Compound; Space group; Functional; Total magnetic moment [μB/formula unit]
RbGe3VO9; P-6c2; r²SCAN; 0.00
Sr5Pt2CuAgSb4Cl2; P2/m; r2SCAN+rVV10; 0.00